First-principles data

1. GdCrB4 in Pbam, No. 55: r2SCAN meta-GGA mean Bader charge (Gd) 1.61 e, mean Bader charge (Cr) 0.90 e, mean Bader charge (B) -0.63 e